Simulation summary

tetragonal yttrium orthovanadate (YVO$_{4}$) in I4$_{1}$/amd, No. 141 | derived from a search for surface states (r2SCAN) | semilocal E$_{g}$(surface)/E$_{g}$(bulk) 89 %
tetragonal magnesium indium telluride (MgIn$_{2}$Te$_{4}$) in I$\bar{4}$, No. 82 | derived from a search for surface states (r2SCAN+rVV10) (remark: may differ on a face or cut of like energy) | semilocal E$_{g}$(surface)/E$_{g}$(bulk) 71 %
orthorhombic CdMg$_{2}$S$_{5}$Zn$_{2}$ in Pmm2, No. 25 | derived from a search for surface states (r2SCAN) (remark: may differ on a face or cut of like energy) | semilocal E$_{g}$(surface)/E$_{g}$(bulk) 99 %